Simulation summary

r²SCAN predicts that LaMg2Pd9 in #123 has a unit cell volume of 196.3 Å³ and a number of formula units Z of 1.
PBE+D3(BJ) gives Cd2BrCl3 in Fmm2 a unit-cell volume of 718.2 Å³ and a number of atoms in the cell of 24.